First-principles data

r2SCAN+U and HSE06 gives La<sub>3</sub>MnGa<sub>5</sub>O<sub>14</sub> (#150) (remark: signs depend on the cell's orientation) a piezoelectric constant d11 of -4.1 pC/N and a piezoelectric constant d14 of 0.7 pC/N.
HSE predicts that Pt2AuZn3 (P4/mmm) (at 3 GPa) has a lowest optical phonon frequency at Γ (imaginary shown as negative) of 47.77 cm^-1.
r²SCAN gives zinc blende GeSi a bulk modulus of 84 GPa.
r2SCAN+rVV10 gives Na<sub>3</sub>NbBr<sub>7</sub> (#8) a m<sub>e</sub>* of 8.20 mₑ.
GGA-PBEsol gives ZnCuAl (#40) a lowest optical phonon frequency at Γ (imaginary shown as negative) of 69.79 cm^-1, an e-ph coupling constant of 0.207 and an average distance an electron travels between collisions at 300 K of 19.38 nm.
r²SCAN gives Sc2O2S (Fddd) a formation energy relative to the convex hull of 79 meV atom⁻¹, a cohesive energy of 6.60 eV per atom and a ρ of 3.69 g/cm3.
r²SCAN predicts that BaCu<sub>2</sub>AgIn (#107) (remark: doubtful: the cell and its end members may not have kept one structure) has an enthalpy of mixing ΔH<sub>mix</sub> from the I4mm end members BaAg<sub>3</sub>In and BaCu<sub>3</sub>In of -1.446 meV atom⁻¹.
mTASK predicts that a neutral missing aluminum atom (12-fold site) in ScV<sub>4</sub>Al<sub>8</sub> (#139) (calculated in a cell of 26 atoms) has a mean density of states in a window of roughly ±0.4 eV centred on E<sub>F</sub> of 0.569 states/eV per atom.
r2SCAN shifted to the HSE06 gap predicts that Bi<sub>4</sub>O<sub>5</sub>F<sub>2</sub> (#2) has a refractive index at 589 nm in a direction 34° from the a axis of 2.13, a 589 nm refractive index for polarization 62° off the c-axis of 2.25 and a 589 nm refractive index for polarization 28° off the c-axis of 2.31.
r2SCAN+rVV10 gives Sr<sub>2</sub>AlGeP (#11) an average self-force constant of Sr of 70 N/m, an average self-force constant of Al of 135 N/m, an average self-force constant of Ge of 85 N/m and an average self-force constant of P of 132 N/m.
HSE predicts that Sc on Hf's site next to Sc on Hf's site in HfZrO4 (Pc) (an ordered alloy) has a complex binding energy for Sc<sub>Hf</sub> (q = 0) + Sc<sub>Hf</sub> (q = 0) -> (Sc<sub>Hf</sub>–Sc<sub>Hf</sub>) (q = 0) (positive means attraction) of 1.09 eV and a complex binding energy for Sc<sub>Hf</sub> (q = -1) + Sc<sub>Hf</sub> (q = -1) -> (Sc<sub>Hf</sub>–Sc<sub>Hf</sub>) (q = -2) (positive means attraction) of -0.15 eV.
bond-order (force field) gives ZnCdTe2 (P-4m2) (-3% uniaxial strain along [110]) an atomic volume of 30.3 Å³ per atom.
r2SCAN+U and HSE06 predicts that MnCrAsO6 (P42nm) has a max. thickness-shear k² of 0.1 %, a max. e31,f (clamped film) of 0.20 C m⁻² and a largest piezoelectric energy harvesting (PEH) figure of merit of 0.33 GPa.
r2SCAN+rVV10 predicts that Sn<sub>4</sub>Se<sub>3</sub>S<sub>2</sub> (#12) has an interband part of Im ε(ω) at a photon energy of 0.5 eV of 49, an interband part of Im ε(ω) at a photon energy of 0.75 eV of 22, an interband part of Im ε(ω) at a photon energy of 1 eV of 11, an interband part of Im ε(ω) at a photon energy of 1.25 eV of 6.5, an interband part of Im ε(ω) at a photon energy of 1.5 eV of 4.4 and an interband part of Im ε(ω) at a photon energy of 2 eV of 9.4.
r²SCAN gives CaHf(BO<sub>3</sub>)<sub>2</sub> (#148) (T/K = 300) a lattice thermal conductivity κ<sub>L</sub> of 6.7 W/mK, a lattice thermal conductivity without isotope scattering of 6.9 W/mK, a lattice thermal conductivity at a grain size of 100 nm of 4.4 W/mK, a lattice thermal diffusivity (D<sub>lat</sub>) of 2.8 mm²/s, a constant-volume volumetric heat capacity ρc_v of 2.37 MJ/(m³ K) and a heat-capacity-weighted mean anharmonic linewidth relative to frequency (%) of 1.6.
HSE06 + SOC gives Sc<sub>2</sub>GeS<sub>4</sub> (#62) an undoped electrical conductivity over relaxation time along the a axis at 900 K of 2.8e-05 ×10¹⁸ per Ω m s, an intrinsic b-axis conductivity per unit relaxation time (σ<sub>b</sub>/τ) at T = 900 K of 8.8e-05 ×10¹⁸ per Ω m s and an undoped conductivity σ along lattice vector c divided by scattering time τ at 900 K of 4e-05 ×10¹⁸ per Ω m s.
r²SCAN gives the 99Ru nuclear gamma resonance (NGR) spectrum of Ti<sub>4</sub>WRu<sub>5</sub> (#123) an average Mössbauer isomer shift (IS) referenced to ruthenium metal of 0.03 mm/s.
r²SCAN gives a neutral missing silicon atom (site 2 of 2) in Ba<sub>2</sub>ZnSi<sub>3</sub> (#69) (relative to the pure elements, supercell of 24 atoms) a formation energy E<sub>f</sub> of 1.97 eV.
r2SCAN+rVV10 gives Ba8Sb4OF2 (I4/mmm) (remark: has imaginary modes) a most imaginary phonon frequency of -90 cm^-1, a frequency of the highest phonon mode of 378 cm^-1 and a maximum longitudinal phonon frequency at the Gamma point of 291 cm^-1.
an optimally tuned hybrid (PBE-based) gives Cs<sub>3</sub>TaNb<sub>2</sub>O<sub>6</sub>F<sub>6</sub> (#7) a tuned short-range Hartree–Fock exchange fraction of 25.1 % and a spread Ω of the Wannier function used in the optimal tuning of 1.10 Å².
r2SCAN+rVV10 predicts that Tl<sub>2</sub>Pb<sub>2</sub>Se<sub>3</sub> (#12) has an average QTAIM charge of Tl of 0.45 e, an average QTAIM charge of Pb of 0.88 e and an average QTAIM charge of Se of -0.89 e.
r²SCAN gives the (100) surface of Eu2BiS4 (Pnma) (ending in S over Bi (out of BiS) and S) a work function φ of 5.27 eV.
r²SCAN predicts that RhPS (#198) (remark: signs depend on the cell's orientation) has an ionic contribution to the Pockels coefficient r<sub>41</sub> of -0.16 pm/V.
HSE gives Rb2AgBr2Cl2 (Pmm2) a largest sphere-integrated Ag moment magnitude of 0.34 μB, a largest sphere-integrated Br moment magnitude of 0.14 μB and a largest sphere-integrated Cl moment magnitude of 0.11 μB.
r2SCAN with HSE06 band edges gives Zr vacancy in Sr7Zr(BO3)6 (R-3) an ε(-4/-3) − E<sub>v</sub> of 2.97 eV and an E<sub>c</sub> − ε(-4/-3) of 2.89 eV.
r²SCAN predicts that a neutral missing tungsten atom (site 1 of 2) in WIr<sub>2</sub>Rh (#38) (calculated in a cell of 32 atoms) has a mean density of states in a window of roughly ±0.4 eV centred on E<sub>F</sub> of 0.573 states/eV per atom.
r²SCAN gives FePdS<sub>2</sub> (#187) an isotropic aggregate V<sub>P</sub> of 5.073 km/s, a transverse acoustic velocity v<sub>T</sub> in polycrystalline form of 2.684 km/s and a Debye temperature Θ<sub>D</sub> from the average sound velocity of 354.8 K.
GGA-PBEsol predicts that Sr<sub>2</sub>Mg<sub>2</sub>HfScPt<sub>4</sub> (#21) has a formation enthalpy of -0.82 eV per atom.
HSE12s predicts that HfW (#129) has an atomic volume of 18.9 Å³ per atom.
r²SCAN gives Mo<sub>2</sub>Pd<sub>5</sub>Pt<sub>5</sub> (#12) an electric field gradient V<sub>zz</sub> at Mo of 2.81 ×10²¹ V/m², a (V<sub>xx</sub> − V<sub>yy</sub>)/V<sub>zz</sub> at the Mo site of 0.45, a Mo quadrupolar coupling constant C<sub>Q</sub> (absolute value) of 1.50 MHz and a position of the highest-frequency peak in the molybdenum NQR spectrum of 0.433 MHz.
r²SCAN predicts that AuZn on AlN(0001) has an interfacial energy γ of 1.47 J m⁻².
r²SCAN gives TlNi<sub>3</sub>ScHf<sub>3</sub>Te<sub>8</sub> (#8) a bulk modulus of 23 GPa.